B2Ir2Zn (I4/mmm) / r2SCAN / states at the Fermi level per eV per atom of its element (Ir 5d): 0.25 / states at the Fermi level per eV per atom of its element (Zn 3d): 0.004 / states at the Fermi level per eV per atom of its element (B 2p): 0.033
LaNi2Zr (P4/mmm) / r2SCAN / states at the Fermi level per eV per atom of its element (La 5d): 1.04 / states at the Fermi level per eV per atom of its element (La 4f): 0.13 / states at the Fermi level per eV per atom of its element (Zr 4d): 0.82 / states at the Fermi level per eV per atom of its element (Ni 3d): 0.45